Computed values

Au2InAl3 [Fmm2] | MACE-MPA-0 (machine-learned potential) | volume of the unit cell 456.2 Å³ | number of formula units Z 4
monoclinic AlGa<sub>2</sub>In<sub>2</sub>P<sub>5</sub> [Cm, monoclinic] | PBEsol | volume of the unit cell 442.4 Å³ | number of formula units Z 2 | volume per atom 22.12 Å³
tetragonal In<sub>2</sub>Cu<sub>2</sub>Pd<sub>2</sub>ZrHf [P-4m2, tetragonal] | r2SCAN | volume of the unit cell (8 atoms) 135.8 Å³ | volume per atom 16.97 Å³
Pd4InGa5 [Cm] | PBEsol | volume of the unit cell (20 atoms) 333.0 Å³
VNb5N6 [P-62m] | PET-OMat-S (machine-learned potential) | volume of the unit cell 126.8 Å³ | number of atoms in the cell 12
double perovskite MoMgBa<sub>2</sub>O<sub>6</sub> | HSE06 | volume of the unit cell 526.5 Å³ | number of formula units Z 4
bcc Fe [Im-3m, cubic] | PBEsol | volume of the unit cell 21.95 Å³ | number of atoms in the cell 2 | volume per atom 10.97 Å³
tetragonal TaScO<sub>4</sub> [P-4m2, tetragonal] | SevenNet-0 (machine-learned potential) | volume of the unit cell (Z = 1) 64.06 Å³ | volume per atom 10.68 Å³
trigonal WNb<sub>2</sub>ZrS<sub>8</sub> [P3m1, trigonal] | r2SCAN+D3(BJ) | volume of the unit cell 237.2 Å³ | number of formula units Z 1 | volume per atom 19.77 Å³
cubic ThAs [Fm-3m, cubic] | r2SCAN+rVV10 | volume of the unit cell 215.2 Å³ | number of formula units Z 4
orthorhombic NiMgO<sub>2</sub> [Pmmm, orthorhombic] | SevenNet-l3i5 (machine-learned potential) | volume of the unit cell (Z = 1) 38.11 Å³
monoclinic AuPt<sub>5</sub>Ni<sub>26</sub>Ge<sub>29</sub>Si<sub>2</sub>B [Pm, monoclinic] | r2SCAN | volume of the unit cell (64 atoms) 878.7 Å³ | volume per atom 13.73 Å³